Computed values

With r2SCAN+rVV10, we obtain for Rb4CaSb2 (R-3m) a net spin moment of 0.0 μB/atom.

Calculations on CuAlP2Se6 (P31c) with r2SCAN+rVV10 yield a net spin moment of 0.0 μB/atom.

With GGA-PBEsol, we obtain for InVO4 (I4_1/amd) a net spin moment of 0.0 μB/atom.

Calculations on RhIn2 (Fm-3m) with GGA-PBE yield a net spin moment of 0.0 μB/atom.

Calculations on KPF6 (R-3) with r²SCAN yield a net spin moment of 0.0 μB/atom.

With r2SCAN+rVV10, we obtain for Na3CaW4O7N5 (P1) a net spin moment of 0.0 μB/atom.

With r²SCAN, we obtain for MnAuGe (F-43m) a net spin moment of 1.4 μB/atom.

Calculations on ThPtHg2 (F-43m) with r²SCAN yield a net spin moment of 0.0 μB/atom.

With r2SCAN+rVV10, we obtain for Na6ZnSe4 (P6_3mc) a net spin moment of 0.0 μB/atom.

Calculations on ordered Cs0.5Rb0.5SnBr3 (Amm2) with r2SCAN+rVV10 yield a net spin moment of 0.0 μB/atom.

Calculations on MnIr2Zn (Fm-3m) with r²SCAN yield a net spin moment of 0.0 μB/atom.

With r²SCAN, we obtain for D03 Cu3Sb a net spin moment of 0.0 μB/atom.